DFT results

According to DFT-HSE06, the CuNi<sub>2</sub>(PO<sub>4</sub>)<sub>2</sub> (011) surface (space group P2<sub>1</sub>/c, no. 14) (outermost layer Ni, subsurface half a plane of O and O, from the bulk band edges) has an E<sub>vac</sub> − E<sub>CBM</sub> of 3.6 eV.
At the DFT-r2SCAN level, Mn<sub>4</sub>AlSnC<sub>2</sub> (space group P-6m2, no. 187) shows an electronic density of states at the Fermi level N(E<sub>F</sub>) of 0.51 per eV per atom.
According to r2SCAN+rVV10, Rb<sub>5</sub>SbO<sub>4</sub>Br<sub>2</sub> (space group Amm2, no. 38) has a theoretical E<sub>g</sub> of 3.0 eV.
At the DFT-r2SCAN level, CrMn<sub>2</sub>Fe<sub>5</sub> (space group I4/mmm, no. 139) shows a Cr 3d projected DOS at the Fermi level (states/eV per Cr atom) of 0.40, a Mn 3d projected DOS at the Fermi level (states/eV per Mn atom) of 0.72 and a Fe 3d projected DOS at the Fermi level (states/eV per Fe atom) of 0.72.
According to r2SCAN+rVV10, Fr<sub>2</sub>CuNbS<sub>4</sub> (space group Fddd, no. 70) has a Fr-site V<sub>zz</sub> of -10.3 ×10²¹ V/m², an EFG asymmetry parameter η at the Fr site of 0.89, a Cu-site V<sub>zz</sub> of -1.39 ×10²¹ V/m², an EFG asymmetry parameter η at the Cu site of 0.16, a Cu NQCC (absolute value) of 7.39 MHz and a frequency of the uppermost Cu NQR line of 3.71 MHz.
According to DFT-r2SCAN, La<sub>2</sub>Sr<sub>2</sub>S<sub>3</sub>OCl<sub>2</sub> (space group Pm, no. 6) has an elastic Debye temperature θ<sub>D</sub> of 147.7 K.
According to r2SCAN+rVV10, PrSmCl3 (space group C2/m) has an effective mass of holes at 4° to the a-axis of 1.6 m_e, a b-axis hole effective mass of 1.8 m_e and an effective mass of holes at 4° to the ab-plane normal of 12 m_e.
According to DFT-r2SCAN, Li<sub>6</sub>Y(BO<sub>3</sub>)<sub>3</sub> (space group P2<sub>1</sub>/c, no. 14) has an effective mass of electrons of 0.71 m_e.